compound	symmetry	functional	result
BaIn8	I4/mmm	r2SCAN	cell volume (Z = 2) 515.3 Å³
MgCdHgS3	C222_1	rMS-RPBEl	cell volume 609.0 Å³; number of formula units Z 4
Ca2PCl	R-3m	r²SCAN+rVV10	cell volume (hexagonal axes, 12 atoms) 300.4 Å³
TaTe2	R-3m	PBE+D3(BJ)	cell volume (hexagonal axes, Z = 3) 232.7 Å³; volume per atom 25.86 Å³
K2(NO2)(NO3)	P1	r2SCAN	cell volume 146.9 Å³; number of atoms in the cell 9; volume per atom 16.32 Å³
BaAu2SiSe2Te2	C2	r2SCAN	cell volume (16 atoms) 494.4 Å³; volume per atom 30.90 Å³
Pb3GeSe8	P2/m	rVV10	cell volume 323.9 Å³; number of atoms in the cell 12
Mg3ZnS4	P-43m	LDA	cell volume 171.6 Å³; number of formula units Z 1
SrPd2Ag2Al	Cmmm	r2SCAN	cell volume (Z = 2) 233.4 Å³
Pt2CuIn	Pmmm	r2SCAN	cell volume 61.68 Å³; number of formula units Z 1
MoSiC2	P-4m2	PBE	cell volume (4 atoms) 47.49 Å³
SrPb3S4	R-3m	r²SCAN+rVV10	cell volume (hexagonal axes) 638.6 Å³; number of atoms in the cell 24; volume per atom 26.61 Å³
Os3Ge4As3	Im-3m	r²SCAN+rVV10	cell volume (Z = 4) 655.6 Å³
SrScAgTe3	P21/m	WC	cell volume 343.4 Å³; number of atoms in the cell 12
CsKTlTaSe4	I222	HSE06	cell volume (16 atoms) 575.3 Å³
AuCu3Sn4	P2/m	PW91	cell volume (8 atoms) 165.3 Å³; volume per atom 20.67 Å³
MoZr2Se3Te3	P3m1	rev-vdW-DF2	cell volume 230.7 Å³; number of formula units Z 1
CdGa2SnP4	I-4	r2SCAN	cell volume (Z = 2) 362.9 Å³
ScAgCrO4	Imma	PBE+U	cell volume 348.3 Å³; number of formula units Z 4
AgBC4N4	P-43m	PET-OMat-S (machine-learned potential)	cell volume 191.6 Å³; number of atoms in the cell 10
CaNF	P-3m1	r2SCAN	cell volume 183.7 Å³; number of atoms in the cell 12
Pd6Ga6Al2Cd	R-3	r2SCAN	cell volume (hexagonal axes) 745.1 Å³; number of formula units Z 3; volume per atom 16.56 Å³
TaWN	P4/nmm	OFR2	cell volume (6 atoms) 74.21 Å³
ordered KTa0.5Nb0.5O3	Cm	r2SCAN	cell volume 257.0 Å³; number of atoms in the cell 20
filled beta-Mn-type Mo3Pd2N	-	PBEsol	cell volume 312.0 Å³; number of atoms in the cell 24
AlIn	P4/mmm	PBE	cell volume 44.44 Å³; number of formula units Z 1
GeSi5N8	F-43m	HSE06	cell volume 472.3 Å³; number of formula units Z 4; volume per atom 8.433 Å³
InTe	P-3m1	rVV10	cell volume 148.1 Å³; number of formula units Z 2
MgPd2In	P4/mmm	r2SCAN	cell volume (Z = 1) 66.44 Å³
Cd4As2Br3	Pa-3	revPBE+D3	cell volume 1974 Å³; number of atoms in the cell 72
NaTl2BiF6	C2/m	r²SCAN+rVV10	cell volume 348.6 Å³; number of atoms in the cell 20
PbZn4S3Se2	C2/m	r2SCAN	cell volume 397.0 Å³; number of atoms in the cell 20